[r2SCAN+rVV10] NiIn₂Se₄ (P1): elastic constant (C24) = -1.1 GPa, elastic constant (C25) = -1.9 GPa, elastic constant (C26) = -1.8 GPa, elastic constant (C34) = -0.9 GPa, elastic constant (C35) = 1.0 GPa, elastic constant (C36) = 0.4 GPa
[r2SCAN+U] KMnO2 (P21/m): elastic constant (C11) = 130 GPa, elastic constant (C12) = 25.0 GPa, elastic constant (C13) = 40.6 GPa, elastic constant (C22) = 239 GPa, elastic constant (C23) = 34.9 GPa, elastic constant (C33) = 75.9 GPa
[r2SCAN] Sr₂ZnAsN (P2₁/m): elastic constant (C11) = 101 GPa, elastic constant (C12) = 32.5 GPa, elastic constant (C13) = 34.7 GPa, elastic constant (C22) = 139 GPa, elastic constant (C23) = 25.7 GPa, elastic constant (C33) = 91.7 GPa
[r2SCAN] Ca₂Pd₃ZnSi₄ (P-4m2): elastic constant (C11) = 164 GPa, elastic constant (C12) = 56.2 GPa, elastic constant (C13) = 91.1 GPa, elastic constant (C33) = 167 GPa, elastic constant (C44) = 41.7 GPa, elastic constant (C66) = 27.4 GPa
[r2SCAN+rVV10] Y₃InTe₆ (Cmc2₁): elastic constant (C11) = 92.1 GPa, elastic constant (C12) = 25.6 GPa, elastic constant (C13) = 27.4 GPa, elastic constant (C22) = 75.0 GPa, elastic constant (C23) = 20.8 GPa, elastic constant (C33) = 89.2 GPa
[r2SCAN+rVV10] Sr₂MnGaTe₅ (Cmc2₁): elastic constant (C11) = 67.2 GPa, elastic constant (C12) = 18.7 GPa, elastic constant (C13) = 17.5 GPa, elastic constant (C22) = 38.8 GPa, elastic constant (C23) = 19.1 GPa, elastic constant (C33) = 40.7 GPa
[r2SCAN] Zr₂TiPt₄Sb₄ (I-42m): elastic constant (C11) = 183 GPa, elastic constant (C12) = 99.1 GPa, elastic constant (C13) = 96.9 GPa, elastic constant (C33) = 187 GPa, elastic constant (C44) = 58.1 GPa, elastic constant (C66) = 65.3 GPa
[r2SCAN] TaIr₅Al₄ (P4/mmm): elastic constant (C11) = 477 GPa, elastic constant (C12) = 145 GPa, elastic constant (C13) = 175 GPa, elastic constant (C33) = 427 GPa, elastic constant (C44) = 155 GPa, elastic constant (C66) = 136 GPa
[r2SCAN+U+rVV10] NaMo₆Cl₁₃ (P-1): elastic constant (C24) = -0.5 GPa, elastic constant (C25) = 0.1 GPa, elastic constant (C26) = -2.6 GPa, elastic constant (C34) = 11.0 GPa, elastic constant (C35) = -5.5 GPa, elastic constant (C36) = -2.3 GPa
[r2SCAN] SrMgGe₃ (Cmcm): elastic constant (C11) = 86.6 GPa, elastic constant (C12) = 32.3 GPa, elastic constant (C13) = 20.0 GPa, elastic constant (C22) = 69.6 GPa, elastic constant (C23) = 38.8 GPa, elastic constant (C33) = 117 GPa
[r2SCAN] Cr₂Ni₃B₆ (Amm2): elastic constant (C11) = 335 GPa, elastic constant (C12) = 134 GPa, elastic constant (C13) = 180 GPa, elastic constant (C22) = 500 GPa, elastic constant (C23) = 156 GPa, elastic constant (C33) = 525 GPa
[r2SCAN+rVV10] La₃GeSe₂ (Immm): elastic constant (C11) = 121 GPa, elastic constant (C12) = 19.6 GPa, elastic constant (C13) = 67.0 GPa, elastic constant (C22) = 173 GPa, elastic constant (C23) = 19.2 GPa, elastic constant (C33) = 115 GPa
[r2SCAN+rVV10] RbAgHfTe3 (P21/m): elastic constant (C11) = 29.0 GPa, elastic constant (C12) = 13.7 GPa, elastic constant (C13) = 25.7 GPa, elastic constant (C22) = 66.7 GPa, elastic constant (C23) = 22.1 GPa, elastic constant (C33) = 49.7 GPa
[r2SCAN] GaAlO3 (Pna21): elastic constant (C11) = 353 GPa, elastic constant (C12) = 165 GPa, elastic constant (C13) = 135 GPa, elastic constant (C22) = 327 GPa, elastic constant (C23) = 137 GPa, elastic constant (C33) = 336 GPa
[r2SCAN] LaSc₂MgPd₄ (R-3m): elastic constant (C11) = 135 GPa, elastic constant (C12) = 75.7 GPa, elastic constant (C13) = 66.9 GPa, elastic constant (C33) = 77.3 GPa, elastic constant (C44) = 32.3 GPa, elastic constant (C14) = -0.3 GPa
[r2SCAN] NaAlH₃BP₂O₁₀ (C2/c): elastic constant (C46) = -7.1 GPa